Calculated properties

We ran DFT-LDA on B2NP (No. 187) and found that its unit cell volume is 47.05 Å³, its number of atoms in the cell is 4 and its volume per atom is 11.76 Å³.